trigonal SrZr2N3 in P-3m1, No. 164 was studied in r2SCAN+rVV10, where its minimum principal-axis plasma energy ħω_p,min equals 3.44 eV, its integrated solar absorptance A_sol of an optically flat surface equals 53 %, its negative of the ratio of the real to the imaginary part of the permittivity at 633 nm equals 0.00, its power reflection coefficient at 633 nm equals 13 %, its visible light transmittance of a film 10 nm thick equals 86 % and its reflectance contrast between polarisations at 633 nm equals 18 points.
cubic silver arsenate (Ag3AsO4) in P-43n, No. 218 was studied in r²SCAN, where its E_f equals -0.75 eV/atom. As measured, it has a formation enthalpy of -634 kJ/mol (cubic, 298 K).
Within PBE force theorem, triclinic Cu5F14 in P-1, No. 2 (transition: Curie) is found to have a paramagnetic Curie temperature θp (force theorem) of -269 K and a magnon bandwidth from the magnetic force theorem of 340 meV.
Within HSE, ZrO2 in P42/nmc is found to have a computed smallest direct gap of 5.84 eV, a mass density of 6.11 g cm⁻³ and a signed distance to the hull of all other phases (positive above) of 33 meV atom⁻¹. When it is measured, the density is 6.1 g/cm³ (tetragonal). When ZrO2 (tetragonal, P42/nmc) is measured, the smallest direct gap is 5.87 eV (film, nanostructure, 5 nm layers in Al2O3 nanolaminate, Al2O3 absorption subtracted, optical transmission and reflection).
PbPdF6 in R-3 was studied in GGA-PBE, where its mass density equals 5.40 g cm⁻³ and its cohesive energy of the solid equals 3.30 eV/atom.
A substitutional antimony impurity at the selenium site in zinc-blende beryllium selenide in F-43m, No. 216 (substituted fraction x = 1/27) was studied in PBE+D3(BJ) (remark: doubtful: the moment doesn't fit the electron count, so bands are partly filled on this k-mesh), where its computed maximum gap around the Fermi energy equals 1.858 eV and its computed electronic gap between occupied and empty levels equals 0.000 eV. Experimentally, undoped BeSe (adamantine, F-43m) has a band gap of 4.3 eV (300 K).
Cs2PbHgBr6 in Fm-3m was studied in r2SCAN+rVV10, where its electron effective mass m* equals 0.24 m0.
Within GW (G0W0 from PBE), rock-salt calcium telluride (under an applied pressure of 1 GPa) is found to have a computed minimum vertical band gap of 3.907 eV.